DFT results

HfO2: monoclinic HfO2 with 1 C and 2 F added, structure 81c18b; PBEsol; energy from the start: -2.54 eV
Si: the Si(001) surface with 1 P and 2 H added, and 2 Si removed, structure 6a915a; PBEsol; energy from the start: -0.07 eV